Simulation summary

MACE-MPA-0 (machine-learned potential) predicts that Sc2YSb3 (Immm) has a cell volume of 324.6 Å³ and a number of atoms in the cell of 12.
SCAN+rVV10 predicts that antimony triselenide (C2/m) has a cell volume (10 atoms) of 272.2 Å³ and a volume per atom of 27.22 Å³.